Calculated properties

| compound | space group | theory | result |
|---|---|---|---|
| Ga<sub>4</sub>SrSe<sub>7</sub> | Pmn2<sub>1</sub> | r²SCAN+rVV10 | unit cell volume 625.0 Å³; number of formula units Z 2 |
| Sn<sub>2</sub>Ti<sub>3</sub>O<sub>10</sub> | Cmm2 | r²SCAN | volume of the conventional unit cell (60 atoms) 664.8 Å³ |
| HfZr2GeO8 | P2/m | MACE-MPA-0+D3(BJ) (machine-learned potential) | cell volume 145.2 Å³; number of atoms in the cell 12 |
| Ti<sub>3</sub>Ta<sub>4</sub> | P6/mmm | r²SCAN | cell volume V (Z = 1) 123.8 Å³; volume per atom 17.68 Å³ |
| La<sub>2</sub>SrO<sub>4</sub> | Fd-3m | r²SCAN | unit cell volume (Z = 8) 1099 Å³ |
| CrNa<sub>3</sub>Br<sub>6</sub> | P-31c | GGA-PBEsol | cell volume V (Z = 2) 565.5 Å³; volume per atom 28.28 Å³ |
| Cr2CN | P-6m2 | SevenNet-l3i5 (machine-learned potential) | unit cell volume (8 atoms) 67.53 Å³; volume per atom 8.441 Å³ |
| YSbS3 | P21/c | r²SCAN+rVV10 | unit cell volume (20 atoms) 497.2 Å³ |
| HfS2 | P63mc | DFT-LDA | unit cell volume 126.8 Å³; number of formula units Z 2 |
| Ni<sub>3</sub>CoGe<sub>2</sub> | P4mm | LAK | conventional cell volume (6 atoms) 75.03 Å³ |
| In4PAs2Sb | Amm2 | PET-OMat-S (machine-learned potential) | unit-cell volume 488.5 Å³; number of atoms in the cell 16 |
| Hg<sub>2</sub>Cd<sub>3</sub>Se<sub>5</sub> | I-4m2 | HSE12 | unit cell volume 580.0 Å³; number of formula units Z 2 |
| HfAg<sub>2</sub>F<sub>7</sub> | Cmcm | r²SCAN | unit cell volume (40 atoms) 599.2 Å³ |
| CuRb<sub>5</sub>Sb<sub>2</sub> | R-3m | GGA-PBEsol | unit-cell volume (hexagonal axes, Z = 3) 930.7 Å³; volume per atom 38.78 Å³ |
| MnTa<sub>4</sub> | I4/m | OFR2 | unit cell volume (Z = 2) 163.4 Å³ |
| Zr<sub>2</sub>HfO<sub>6</sub> | Immm | MACE-MPA-0 (machine-learned potential) | volume of the conventional unit cell 202.5 Å³; number of formula units Z 2; volume per atom 11.25 Å³ |